{"formula": "La2MnRh3Ge4", "sg": "P-4m2", "xc": "r2SCAN", "mean Bader charge (La) [e]": 1.58, "mean Bader charge (Mn) [e]": 0.55, "mean Bader charge (Rh) [e]": -0.91, "mean Bader charge (Ge) [e]": -0.24}